First-principles data

| Formula | Functional | Remark | Result |
|---|---|---|---|
| 3C-Ag(100) grown on monoclinic Sc2Si2O7(010), coincidence cell 4 | r2SCAN+rVV10 | this method failed a lab check: work of separation | work of separation 0.800 J/m² |
| I41/amd Sn(100) on P4/mbm Nb3Si2(100), fit 3 | r2SCAN+rVV10 | - | work of separation 2.53 J/m²; shortest distance across 2.68 Å; contact potential 0.607 eV |
| orthorhombic YGe3(010) grown on cubic ZnS(110) | r2SCAN+rVV10 | this method failed a lab check: work of separation | work of separation 1.35 J/m² |
| tetragonal AgAlSe2(101) grown on triclinic In4Sn3O12(001) | r2SCAN+rVV10 | - | work of separation 1.51 J/m²; shortest distance across 1.74 Å; interface dipole 0.566 eV |
| CuAu(101) bonded to BeAl2O4(100) (olivine structure) | r2SCAN+rVV10 | this method failed a lab check: a work of adhesion's change between two substrates | work of separation 1.33 J/m²; work of adhesion (at most twice the metal's surface energy) 1.33 J/m²; contact angle 93.0 degrees |
| rhombohedral Bi2Se3(0001) grown on hexagonal K3P(0001) | r2SCAN+rVV10 | - | work of separation 0.649 J/m²; shortest distance across 3.22 Å |
| tetragonal Bi2O2Se(101) grown on trigonal SnSe2(0001) | r2SCAN+rVV10 | - | work of separation 0.310 J/m²; shortest distance across 3.31 Å; interface dipole -0.863 eV |
| Fm-3m Al(111) on P42/mnm MgF2(100) | r2SCAN+rVV10 | this method failed a lab check: work of separation | work of separation 0.218 J/m² |
| Pm-3m TiRu(111) on Fm-3m Ag(111) | r2SCAN+rVV10 | - | work of separation 2.85 J/m²; shortest distance across 2.57 Å; contact potential -0.22 eV |
| rhombohedral Ba2NF(0001) grown on rhombohedral Al2O3(0001) | r2SCAN+rVV10 | - | work of separation 1.53 J/m²; shortest distance across 1.72 Å; interface dipole -0.57 eV |
| hexagonal Ti(0001) grown on cubic ZnTe(110) | r2SCAN+rVV10 | this method failed a lab check: work of separation | work of separation 2.23 J/m² |
| body-centered cubic Li(110) grown on rhombohedral NiS(11-20), coincidence cell 3 | r2SCAN+rVV10 | - | work of separation 3.39 J/m²; shortest distance across 2.25 Å; contact potential -2.06 eV |
| I4/mmm NbPd3(112) on Pnma Pd3B(010) | r2SCAN+rVV10 | - | work of separation 3.56 J/m²; shortest distance across 2.64 Å; contact potential 0.55 eV |
| monoclinic LaTaO4(001) grown on orthorhombic perovskite YScO3(001), coincidence cell 4 | r2SCAN+rVV10 | - | work of separation 1.97 J/m²; shortest distance across 1.97 Å; interface dipole -0.0600 eV |
| monoclinic ZrO2(110) grown on thortveitite-type In2Si2O7(110) | r2SCAN+rVV10 | - | work of separation 1.58 J/m²; shortest distance across 2.10 Å; interface dipole -1.04 eV |
| 3R-CuCrO2(1-102) grown on cubic SrZrO3(100) | r2SCAN+rVV10 | - | work of separation 1.95 J/m²; shortest distance across 2.05 Å; interface dipole 1.75 eV |
| cubic HgF2(110) grown on tetragonal AlGaAs2(100) [zincblende (110)] | r2SCAN+rVV10 | - | work of separation 3.07 J/m²; shortest distance across 1.72 Å |
| hexagonal Nb2GaC(10-10) grown on tetragonal InGaSb2(100) [zincblende (110)] | r2SCAN+rVV10 | this method failed a lab check: work of separation | work of separation 1.14 J/m² |
| half-Heusler ZrCoBi(110) grown on tetragonal CuInS2(110) | r2SCAN+rVV10 | - | work of separation 1.81 J/m²; shortest distance across 2.25 Å; interface dipole -1.17 eV |
| rhombohedral Ca2AsI(0001) grown on cubic AlP(111)A | r2SCAN+rVV10 | - | work of separation 0.66 J/m²; shortest distance across 2.69 Å; interface dipole -0.24 eV |
| Pna21 MgGeN2(100) on Pna21 ZnGeN2(100), fit 2 | r2SCAN+rVV10 | - | work of separation 4.18 J/m²; shortest distance across 1.86 Å; interface dipole -0.732 eV |
| tetragonal FePt(101) grown on rhombohedral RhF3(11-20) | r2SCAN+rVV10 | this method failed a lab check: work of separation | work of separation 2.52 J/m² |
| orthorhombic Sb2S3(100) grown on cubic Ge(110) | r2SCAN+rVV10 | - | work of separation 0.787 J/m²; shortest distance across 2.27 Å; interface dipole -0.330 eV |
| β-SiB3(110) grown on orthorhombic ScAlN2(100) [wurtzite (11-20)] | r2SCAN+rVV10 | - | work of separation 2.97 J/m²; shortest distance across 1.49 Å; interface dipole -0.315 eV |
| tetragonal CdZnTe2(100) [zincblende (110)] grown on wurtz-stannite AgCd2GaS4(100) | r2SCAN+rVV10 | - | work of separation 0.37 J/m²; shortest distance across 2.64 Å; interface dipole -0.25 eV |
| Pnma MoO3(100) on R-3m NaInSe2(01-12) | r2SCAN+rVV10 | - | work of separation 0.249 J/m²; shortest distance across 2.49 Å; interface dipole -0.0851 eV |
| rhombohedral PdCoO2(0001) grown on tetragonal Ta2Si(101) | r2SCAN+rVV10 | - | work of separation 5.67 J/m²; shortest distance across 2.30 Å; contact potential 0.37 eV |
| NiAl(110) bonded to TiO2-ended BaTiO3(001) (cubic perovskite structure) | r2SCAN+rVV10 | this method failed a lab check: a work of adhesion's change between two substrates | work of separation 1.54 J/m²; work of adhesion (at most twice the metal's surface energy) 1.54 J/m²; contact angle 103 degrees |
| Pm-3m BaMoO3(100) on Pnma IrSi(011), fit 2 | r2SCAN+rVV10 | - | work of separation 2.32 J/m²; shortest distance across 1.68 Å; contact potential -1.56 eV |
| F-43m LiAlSi(110) on R-3m Ba2NF(10-14) | r2SCAN+rVV10 | - | work of separation 0.994 J/m²; shortest distance across 1.86 Å; interface dipole 2.79 eV |
| Zr(0001) bonded to Ti2N(101) (anti-rutile structure) | r2SCAN+rVV10 | - | work of separation 3.86 J/m²; work of adhesion (at most twice the metal's surface energy) 3.86 J/m²; contact angle 11.6 degrees; spacing 1.67 Å |
| face-centered cubic Au(110) grown on tetragonal AlGaAs2(100) [zincblende (110)] | r2SCAN+rVV10 | this method failed a lab check: work of separation | work of separation 1.48 J/m² |